According to r2SCAN shifted to the HSE06 gap, Ba3ReO5Cl2 [Cmcm] has a calculated optical absorption onset relative to Eg of 0.06 eV, an absorption threshold for vertical transitions at α = 10 μm⁻¹ of 5.66 eV, a direct contribution to the absorption coefficient at 589 nm of 0.00 per μm and an ideal solar cell efficiency η (thickness L = 0.5 μm, direct absorption) of 4.2 %.
At the r2SCAN shifted to the HSE06 gap level, LiBaPuS3 [Cmcm] shows a calculated optical absorption onset relative to Eg of 0.41 eV, a direct contribution to the absorption coefficient at 589 nm of 0.48 per μm and an ideal solar cell efficiency η (thickness L = 0.5 μm, direct absorption) of 15.9 %.
According to r2SCAN+rVV10 shifted to the HSE06 gap, Ca2MgBi2 [Cmc2_1] has a calculated optical absorption onset relative to Eg of 0.57 eV, an absorption threshold for vertical transitions at α = 10 μm⁻¹ of 2.08 eV, a direct contribution to the absorption coefficient at 589 nm of 11 per μm and an ideal solar cell efficiency η (thickness L = 0.5 μm, direct absorption) of 15.8 %.
According to r2SCAN shifted to the HSE06 gap, NaCu(SO4)2 [C2/m] has a calculated optical absorption onset relative to Eg of 0.11 eV, an absorption threshold for vertical transitions at α = 10 μm⁻¹ of 1.96 eV, a direct contribution to the absorption coefficient at 589 nm of 19 per μm and an ideal solar cell efficiency η (thickness L = 0.5 μm, direct absorption) of 24.7 %.
According to r2SCAN shifted to the HSE06 gap, chalcopyrite BeSiAs2 [I-42d] has a calculated optical absorption onset relative to Eg of 1.23 eV, an absorption threshold for vertical transitions at α = 10 μm⁻¹ of 3.32 eV, a direct contribution to the absorption coefficient at 589 nm of 0.00 per μm and an ideal solar cell efficiency η (thickness L = 0.5 μm, direct absorption) of 3.3 %.
At the r2SCAN shifted to the HSE06 gap level, ZnB9N [R-3m] shows a calculated optical absorption onset relative to Eg of 0.85 eV, an absorption threshold for vertical transitions at α = 10 μm⁻¹ of 3.35 eV, a direct contribution to the absorption coefficient at 589 nm of 0.00 per μm and an ideal solar cell efficiency η (thickness L = 0.5 μm, direct absorption) of 9.9 %.
According to r2SCAN shifted to the HSE06 gap, BeP2 [P41212] has a calculated optical absorption onset relative to Eg of 0.57 eV, an absorption threshold for vertical transitions at α = 10 μm⁻¹ of 3.38 eV, a direct contribution to the absorption coefficient at 589 nm of 0.00 per μm and an ideal solar cell efficiency η (thickness L = 0.5 μm, direct absorption) of 8.2 %.
According to r2SCAN+rVV10 shifted to the HSE06 gap, FrAlPo2 [C2/c] has a calculated optical absorption onset relative to Eg of 0.34 eV, an absorption threshold for vertical transitions at α = 10 μm⁻¹ of 2.88 eV, a direct contribution to the absorption coefficient at 589 nm of 0.00 per μm and an ideal solar cell efficiency η (thickness L = 0.5 μm, direct absorption) of 11.6 %.
At the r2SCAN+rVV10 shifted to the HSE06 gap level, Ba2PaAs3 [C2/m] shows a calculated optical absorption onset relative to Eg of 0.11 eV, an absorption threshold for vertical transitions at α = 10 μm⁻¹ of 1.46 eV, a direct contribution to the absorption coefficient at 589 nm of 36 per μm and an ideal solar cell efficiency η (thickness L = 0.5 μm, direct absorption) of 29.2 %.
According to r2SCAN+rVV10 shifted to the HSE06 gap, C34H20N2O8 [P-1] has a calculated optical absorption onset relative to Eg of 0.06 eV, an absorption threshold for vertical transitions at α = 10 μm⁻¹ of 2.48 eV, a direct contribution to the absorption coefficient at 589 nm of 0.00 per μm and an ideal solar cell efficiency η (thickness L = 0.5 μm, direct absorption) of 15.6 %.
At the r2SCAN+rVV10 shifted to the HSE06 gap level, Rb3Sc2PuS6 [C2/m] shows a calculated optical absorption onset relative to Eg of 0.49 eV, an absorption threshold for vertical transitions at α = 10 μm⁻¹ of 3.51 eV, a direct contribution to the absorption coefficient at 589 nm of 0.00 per μm and an ideal solar cell efficiency η (thickness L = 0.5 μm, direct absorption) of 7.4 %.
At the r2SCAN+rVV10 shifted to the HSE06 gap level, Ga2Te5 [C2/m] shows a calculated optical absorption onset relative to Eg of 0.44 eV and an absorption threshold for vertical transitions at α = 10 μm⁻¹ of 2.00 eV.